Within DFT-PBEsol, Fe5GaGe2 (I4/mmm) is found to have a magnetization M of 0.38 μB/atom. Within DFT-r2SCAN, cubic V3Te (Pm-3n, no. 223) is found to have a magnetization M of 0.00 μB/atom. tetragonal Sr2CuOsO6 (I4/m, no. 87) was studied in DFT-r2SCAN, where its magnetization M equals 0.10 μB/atom. monoclinic BaS3O9 (C2, no. 5) was studied in DFT-HSE06, where its magnetization M equals 0.00 μB/atom. VNi2Si3 (Fmmm) was studied in PBEsol+SOC, where its magnetization M equals 0.12 μB/atom. rhombohedral Ru2Ir3 (R-3m, no. 166) was studied in DFT-r2SCAN, where its magnetization M equals 0.00 μB/atom. tetragonal CoPt4 (I4/mmm, no. 139) (magnetic ordering: ferromagnetic) was studied in DFT (LDA), where its magnetization M equals 0.50 μB/atom. Cs2KMnF6 (Fm-3m) was studied in PBE+U, where its magnetization M equals 0.40 μB/atom.